Within r²SCAN+rVV10, GeO7Sb2 (space group C2221, #20) is found to have a unit cell volume (Z = 4) of 430.8 Å³.